According to PBEsol, VW2TiSi8 (P4/mmm) has a volume per atom of 13.3 A^3/atom.